Calculated properties

At the r2SCAN+U level, NiTeO4 (P2_1/c) shows an rms atomic displacement of nickel per Cartesian direction at 298 K of 0.065 Å, an rms atomic displacement of tellurium per Cartesian direction at 298 K of 0.050 Å and an rms atomic displacement of oxygen per Cartesian direction at 298 K of 0.074 Å.
According to r2SCAN+rVV10, BaCuSb (P6_3/mmc) has an rms atomic displacement of barium per Cartesian direction at 298 K of 0.100 Å, an rms atomic displacement of copper per Cartesian direction at 298 K of 0.108 Å and an rms atomic displacement of antimony per Cartesian direction at 298 K of 0.092 Å.
According to r2SCAN+U, Ba2MnSi2O7 (P-421m) has an rms atomic displacement of barium per Cartesian direction at 298 K of 0.089 Å, an rms atomic displacement of manganese per Cartesian direction at 298 K of 0.087 Å, an rms atomic displacement of silicon per Cartesian direction at 298 K of 0.075 Å and an rms atomic displacement of oxygen per Cartesian direction at 298 K of 0.100 Å.
At the r2SCAN level, Zr2Sb (I4/mmm) shows an rms atomic displacement of zirconium per Cartesian direction at 298 K of 0.089 Å and an rms atomic displacement of antimony per Cartesian direction at 298 K of 0.079 Å.
At the r2SCAN+U level, CrSnVO6 (P4_2nm) shows an rms atomic displacement of chromium per Cartesian direction at 298 K of 0.056 Å, an rms atomic displacement of tin per Cartesian direction at 298 K of 0.060 Å, an rms atomic displacement of vanadium per Cartesian direction at 298 K of 0.066 Å and an rms atomic displacement of oxygen per Cartesian direction at 298 K of 0.071 Å.
According to r2SCAN+U, Cs2NaMnF6 (C2/m) has an rms atomic displacement of cesium per Cartesian direction at 298 K of 0.128 Å, an rms atomic displacement of sodium per Cartesian direction at 298 K of 0.116 Å, an rms atomic displacement of manganese per Cartesian direction at 298 K of 0.097 Å and an rms atomic displacement of fluorine per Cartesian direction at 298 K of 0.135 Å.
At the r2SCAN level, HfMoP (P-62m) shows an rms atomic displacement of hafnium per Cartesian direction at 298 K of 0.057 Å, an rms atomic displacement of molybdenum per Cartesian direction at 298 K of 0.050 Å and an rms atomic displacement of phosphorus per Cartesian direction at 298 K of 0.059 Å.
According to r2SCAN, Cu2CdGeS4 (I-42m) has an rms atomic displacement of copper per Cartesian direction at 298 K of 0.128 Å, an rms atomic displacement of cadmium per Cartesian direction at 298 K of 0.120 Å, an rms atomic displacement of germanium per Cartesian direction at 298 K of 0.087 Å and an rms atomic displacement of sulfur per Cartesian direction at 298 K of 0.097 Å.
According to r2SCAN, YB4 (yttrium tetraboride) (P4/mbm) has an rms atomic displacement of yttrium per Cartesian direction at 298 K of 0.062 Å and an rms atomic displacement of boron per Cartesian direction at 298 K of 0.062 Å.
According to r2SCAN+U, Mn5CrO8 (C2/m) has an rms atomic displacement of manganese per Cartesian direction at 298 K of 0.072 Å, an rms atomic displacement of chromium per Cartesian direction at 298 K of 0.064 Å and an rms atomic displacement of oxygen per Cartesian direction at 298 K of 0.077 Å.
At the r2SCAN level, half-Heusler TmNiSb shows an rms atomic displacement of thulium per Cartesian direction at 298 K of 0.069 Å, an rms atomic displacement of nickel per Cartesian direction at 298 K of 0.078 Å and an rms atomic displacement of antimony per Cartesian direction at 298 K of 0.067 Å.
According to r2SCAN, Co3Ni (P6_3/mmc) has an rms atomic displacement of cobalt per Cartesian direction at 298 K of 0.061 Å and an rms atomic displacement of nickel per Cartesian direction at 298 K of 0.063 Å.
According to r2SCAN, Ca5SeS4 (C2/m) has an rms atomic displacement of calcium per Cartesian direction at 298 K of 0.090 Å, an rms atomic displacement of selenium per Cartesian direction at 298 K of 0.085 Å and an rms atomic displacement of sulfur per Cartesian direction at 298 K of 0.087 Å.
According to r2SCAN, Ba3AlF9 (Pnma) has an rms atomic displacement of barium per Cartesian direction at 298 K of 0.101 Å, an rms atomic displacement of aluminum per Cartesian direction at 298 K of 0.092 Å and an rms atomic displacement of fluorine per Cartesian direction at 298 K of 0.137 Å.
At the r2SCAN level, BiP3O9 (bismuth metaphosphate) (P2_1/c) shows an rms atomic displacement of bismuth per Cartesian direction at 298 K of 0.085 Å, an rms atomic displacement of phosphorus per Cartesian direction at 298 K of 0.086 Å and an rms atomic displacement of oxygen per Cartesian direction at 298 K of 0.115 Å.
According to r2SCAN+rVV10, Ba4SnP4 (P4_2/nmc) has an rms atomic displacement of barium per Cartesian direction at 298 K of 0.118 Å, an rms atomic displacement of tin per Cartesian direction at 298 K of 0.099 Å and an rms atomic displacement of phosphorus per Cartesian direction at 298 K of 0.118 Å.
According to r2SCAN, MgSO4 (magnesium sulphate) (Pnma) has an rms atomic displacement of magnesium per Cartesian direction at 298 K of 0.088 Å, an rms atomic displacement of sulfur per Cartesian direction at 298 K of 0.076 Å and an rms atomic displacement of oxygen per Cartesian direction at 298 K of 0.097 Å.
According to r2SCAN, MgAl2S4 (Pnma) has an rms atomic displacement of magnesium per Cartesian direction at 298 K of 0.099 Å, an rms atomic displacement of aluminum per Cartesian direction at 298 K of 0.088 Å and an rms atomic displacement of sulfur per Cartesian direction at 298 K of 0.084 Å.
According to r2SCAN, Y3InO6 (R-3) has an rms atomic displacement of yttrium per Cartesian direction at 298 K of 0.064 Å, an rms atomic displacement of indium per Cartesian direction at 298 K of 0.064 Å and an rms atomic displacement of oxygen per Cartesian direction at 298 K of 0.077 Å.
According to r2SCAN+rVV10, Ba2Bi2O2S3 (C2/m) has an rms atomic displacement of barium per Cartesian direction at 298 K of 0.098 Å, an rms atomic displacement of bismuth per Cartesian direction at 298 K of 0.101 Å, an rms atomic displacement of oxygen per Cartesian direction at 298 K of 0.103 Å and an rms atomic displacement of sulfur per Cartesian direction at 298 K of 0.114 Å.
According to r2SCAN, Ba5SrO6 (C2/m) has an rms atomic displacement of barium per Cartesian direction at 298 K of 0.096 Å, an rms atomic displacement of strontium per Cartesian direction at 298 K of 0.092 Å and an rms atomic displacement of oxygen per Cartesian direction at 298 K of 0.113 Å.
According to r2SCAN, ZnScGaO4 (Imma) has an rms atomic displacement of zinc per Cartesian direction at 298 K of 0.075 Å, an rms atomic displacement of scandium per Cartesian direction at 298 K of 0.069 Å, an rms atomic displacement of gallium per Cartesian direction at 298 K of 0.066 Å and an rms atomic displacement of oxygen per Cartesian direction at 298 K of 0.070 Å.
At the r2SCAN level, sodalite-type Li4Ga3Si3O12Cl shows an rms atomic displacement of lithium per Cartesian direction at 298 K of 0.121 Å, an rms atomic displacement of gallium per Cartesian direction at 298 K of 0.081 Å, an rms atomic displacement of silicon per Cartesian direction at 298 K of 0.077 Å, an rms atomic displacement of oxygen per Cartesian direction at 298 K of 0.094 Å and an rms atomic displacement of chlorine per Cartesian direction at 298 K of 0.134 Å.
At the r2SCAN level, FeGa3 (iron trigallide) (P4_2/mnm) shows an rms atomic displacement of iron per Cartesian direction at 298 K of 0.059 Å and an rms atomic displacement of gallium per Cartesian direction at 298 K of 0.087 Å.
According to r2SCAN, BaFe2Al9 (P6/mmm) has an rms atomic displacement of barium per Cartesian direction at 298 K of 0.111 Å, an rms atomic displacement of iron per Cartesian direction at 298 K of 0.067 Å and an rms atomic displacement of aluminum per Cartesian direction at 298 K of 0.087 Å.
At the r2SCAN level, BaTa2O6 (barium metatantalate) (P-31m) shows an rms atomic displacement of barium per Cartesian direction at 298 K of 0.111 Å, an rms atomic displacement of tantalum per Cartesian direction at 298 K of 0.089 Å and an rms atomic displacement of oxygen per Cartesian direction at 298 K of 0.103 Å.
According to r2SCAN+rVV10, Ca4MgTe5 (R-3m) has an rms atomic displacement of calcium per Cartesian direction at 298 K of 0.108 Å, an rms atomic displacement of magnesium per Cartesian direction at 298 K of 0.131 Å and an rms atomic displacement of tellurium per Cartesian direction at 298 K of 0.101 Å.
According to r2SCAN, SrNi2Ge2 (I4/mmm) has an rms atomic displacement of strontium per Cartesian direction at 298 K of 0.097 Å, an rms atomic displacement of nickel per Cartesian direction at 298 K of 0.130 Å and an rms atomic displacement of germanium per Cartesian direction at 298 K of 0.122 Å.
According to r2SCAN, Er2Rh3Si (R-3m) has an rms atomic displacement of erbium per Cartesian direction at 298 K of 0.086 Å, an rms atomic displacement of rhodium per Cartesian direction at 298 K of 0.078 Å and an rms atomic displacement of silicon per Cartesian direction at 298 K of 0.080 Å.
At the r2SCAN+rVV10 level, NaH2AsO4·H2O (P2_1/m) shows an rms atomic displacement of sodium per Cartesian direction at 298 K of 0.141 Å, an rms atomic displacement of hydrogen per Cartesian direction at 298 K of 0.174 Å, an rms atomic displacement of arsenic per Cartesian direction at 298 K of 0.105 Å and an rms atomic displacement of oxygen per Cartesian direction at 298 K of 0.135 Å.
According to r2SCAN, CdGa4P4S (R3m) has an rms atomic displacement of cadmium per Cartesian direction at 298 K of 0.117 Å, an rms atomic displacement of gallium per Cartesian direction at 298 K of 0.085 Å, an rms atomic displacement of phosphorus per Cartesian direction at 298 K of 0.081 Å and an rms atomic displacement of sulfur per Cartesian direction at 298 K of 0.101 Å.
According to r2SCAN, L12 Mn3Ge (Pm-3m) has an rms atomic displacement of manganese per Cartesian direction at 298 K of 0.077 Å and an rms atomic displacement of germanium per Cartesian direction at 298 K of 0.075 Å.